First-principles data

r2SCANh run on RbCd4P3 (R-3m) finished: cell volume (hexagonal axes) = 607.4 Å³, number of atoms in the cell = 24
PBE run on Fe2CoZnC (iron cobalt zinc carbide) (P4/mmm) finished: cell volume (Z = 1) = 53.05 Å³